Calculated properties

CuCr2Te4 (Fd-3m), species: O2 by r²SCAN → negative of the reaction energy for O2 uptake 6.38 eV per molecule, first-step O2 uptake by mass 7.1 %
sulvanite-type Cu3TaTe4 by r2SCAN+rVV10 → negative of the reaction energy for O2 uptake 7.22 eV per molecule, first-step O2 uptake by mass 4.5 %